Simulation summary

TiAg4Cu5 (P3m1) | PET-OMat-S (machine-learned potential) (remark: without LO-TO splitting) | highest zone-center phonon 241 cm-1